- film of cubic CaTe (100) on orthorhombic Cu2HgSiS4 (110): r²SCAN+rVV10 work of separation 0.402 J/m², shortest distance across 2.69 Å, interface dipole -0.826 eV
- film of tetragonal CuGaTe2 (110) on cubic AlSb (110): r²SCAN+rVV10 work of separation 1.21 J/m², shortest distance across 2.53 Å, interface dipole 0.02 eV
- film of rhombohedral ZnSnF6 (01-12) on tetragonal Cu2CdSnTe4 (101): r²SCAN+rVV10 work of separation 0.42 J/m², shortest distance across 2.21 Å, interface dipole 1.44 eV
- film of cubic KH (100) on hexagonal WSe2 (0001): r²SCAN+rVV10 work of separation 0.262 J/m², shortest distance across 3.48 Å, interface dipole -0.549 eV
- film of cubic Cu (111) on hexagonal BaAl2O4 (0001): r²SCAN+rVV10 (remark: this method failed a lab check: work of separation) work of separation 1.17 J/m²
- film of cubic Au (111) on trigonal CaI2 (0001): r²SCAN+rVV10 (remark: this method failed a lab check: work of separation) work of separation 0.36 J/m²
- film of hexagonal C (0001) on cubic SrN2O6 (111): r²SCAN+rVV10 (remark: this method failed a lab check: work of separation) work of separation 0.17 J/m²
- film of rhombohedral Bi2Te3 (0001) on hexagonal K3Sb (0001): r²SCAN+rVV10 work of separation 0.478 J/m², shortest distance across 3.39 Å
- film of monoclinic Pd5B2 (100) on orthorhombic AlInN2 (010) [wurtzite (10-10)]: r²SCAN+rVV10 (remark: this method failed a lab check: work of separation) work of separation 2.57 J/m²
- P4/nmm SnO(001) on P42/nmc ZrO2(100): r²SCAN+rVV10 work of separation 0.439 J/m², shortest distance across 3.20 Å, interface dipole 0.00301 eV
- I4/mmm Ba2SnO4(001) on Pm-3m SrZrO3(100): r²SCAN+rVV10 work of separation 2.57 J/m², shortest distance across 2.12 Å, interface dipole -1.14 eV
- film of orthorhombic DyCl3 (001) on cubic BaSnO3 (100): r²SCAN+rVV10 work of separation 0.270 J/m², shortest distance across 2.86 Å, interface dipole -0.315 eV
- film of rhombohedral PtTe (0001) on tetragonal SrS2 (112): r²SCAN+rVV10 (remark: this method failed a lab check: work of separation) work of separation 0.488 J/m²
- film of hexagonal WN (0001) on tetragonal CaCrO4 (100): r²SCAN+rVV10 (remark: this method failed a lab check: work of separation) work of separation 2.56 J/m²
- I4/mmm Ba2SnO4(001) on 6H SiC(10-10): r²SCAN+rVV10 work of separation 1.10 J/m², shortest distance across 1.64 Å, interface dipole -3.45 eV
- interface between Co (0001) and Y2SiO5 (−111): r²SCAN+rVV10 (remark: this method failed a lab check: a work of adhesion's change between two substrates) work of separation 1.21 J/m², work of adhesion (at most twice the metal's surface energy) 1.21 J/m², contact angle 122 degrees
- Amm2 BaTiO3(010) on I-42d CuInSe2(110): r²SCAN+rVV10 work of separation 1.05 J/m², shortest distance across 2.25 Å, interface dipole -1.31 eV
- film of cubic ZnS (111)A on hexagonal Si3N4 (0001): r²SCAN+rVV10 work of separation 1.85 J/m², shortest distance across 1.92 Å, interface dipole -1.71 eV
- interface between Pt (111) and Zr-terminated SrZrO3 (101): r²SCAN+rVV10 (remark: this method failed a lab check: a work of adhesion's change between two substrates) work of separation 1.45 J/m², work of adhesion (at most twice the metal's surface energy) 1.45 J/m², contact angle 108 degrees
- film of rhombohedral InSe (0001) on trigonal La2O3 (0001): r²SCAN+rVV10 work of separation 0.40 J/m², shortest distance across 3.41 Å, interface dipole -0.17 eV
- film of hexagonal BN (0001) on cubic Mg2Sn (111): r²SCAN+rVV10 work of separation 0.377 J/m², shortest distance across 2.62 Å, interface dipole -1.19 eV
- film of monoclinic HfZrO4 (001) [ferroelectric hafnia (100)] on cubic Sc2O3 (100): r²SCAN+rVV10 work of separation 1.96 J/m², shortest distance across 2.07 Å, interface dipole 0.516 eV
- film of cubic LiZn (111) on monoclinic AlGa3N4 (010) [wurtzite (11-20)]: r²SCAN+rVV10 (remark: this method failed a lab check: work of separation) work of separation 1.56 J/m²
- film of cubic LiCl (100) on tetragonal MgSiAs2 (001): r²SCAN+rVV10 work of separation 0.242 J/m², shortest distance across 2.44 Å, interface dipole -1.88 eV
- film of monoclinic La2SiO5 (100) on hexagonal MgTe (10-10): r²SCAN+rVV10 work of separation 1.16 J/m², shortest distance across 1.96 Å, interface dipole -2.85 eV
- interface between Ba (110) and Ta2B (101): r²SCAN+rVV10 work of separation 1.99 J/m², work of adhesion (at most twice the metal's surface energy) 0.80 J/m², contact angle 0 degrees, spacing 2.35 Å
- film of cubic Ba3SnO (110) on rhombohedral ZnSnF6 (01-12): r²SCAN+rVV10 (remark: this method failed a lab check: work of separation) work of separation 1.91 J/m²
- film of tetragonal WB (001) on tetragonal Hf5Te4 (110): r²SCAN+rVV10 work of separation 1.90 J/m², shortest distance across 2.47 Å, contact potential 1.13 eV
- film of cubic CaO (100) on hexagonal GaN (11-20): r²SCAN+rVV10 work of separation 0.876 J/m², shortest distance across 1.97 Å, interface dipole -2.12 eV
- film of cubic AlSb (110) on cubic PbS (110), lattice match 3: r²SCAN+rVV10 work of separation 1.18 J/m², shortest distance across 2.29 Å, interface dipole 0.811 eV
- interface between K (110) and zinc blende-type SiC (110): r²SCAN+rVV10 (remark: this method failed its lab check) work of separation 1.03 J/m², work of adhesion (at most twice the metal's surface energy) 0.26 J/m², contact angle 0 degrees
- film of orthorhombic Fe3C (110) on tetragonal WB (112): r²SCAN+rVV10 work of separation 4.82 J/m², shortest distance across 2.03 Å, contact potential -0.324 eV